Calculated properties

Compound, Space group, Case, Theory, Remark, Result
MnNi₂, "Cmcm, #63", -, DFT-PBEsol, not the ground state, lowest optical phonon frequency at Γ (imaginary shown as negative) 129.9 cm-1
Co₃Al, "Fm3̄m, #225", -, MACE-MPA-0 (machine-learned potential), -, lowest optical phonon frequency at Γ (imaginary shown as negative) 151.5 cm-1
half-Heusler TiPtGe, F-43m, "+1.6% biaxial strain in the (001) plane, other dimensions held", DFT (r2SCAN), -, lowest optical phonon frequency at Γ (imaginary shown as negative) 184.2 cm-1
FeRhCu₄, "Amm2, #38", -, DFT (r2SCAN), -, lowest optical phonon frequency at Γ (imaginary shown as negative) 101.4 cm-1
CsNaHgO₂, "I4mm, #107", -, DFT-PBEsol, -, "lowest optical phonon frequency at Γ (imaginary shown as negative) -116.5 cm-1; orientationally averaged electronic relative permittivity εr,∞ 3.352; zero-frequency electronic refractive index (directional average) 1.831"
TlIO3, R3m, -, DFT-PBEsol, -, lowest optical phonon frequency at Γ (imaginary shown as negative) 45.79 cm-1
CaRu₂GeAs, "I4mm, #107", -, DFT-PBEsol, -, lowest optical phonon frequency at Γ (imaginary shown as negative) 140.3 cm-1; phonon-limited in-plane resistivity ρab at 300 K 32.88 μΩ cm; c-axis electron-phonon resistivity at 300 K 21.45 μΩ cm; dimensionless electron–phonon coupling λel-ph 0.325; 300 K electron mean free path 6.286 nm
Hg₂Zn₅Te₇, "I4̄m2, #119", -, MACE-MPA-0+D3(BJ) (machine-learned potential), -, lowest optical phonon frequency at Γ (imaginary shown as negative) 16.05 cm-1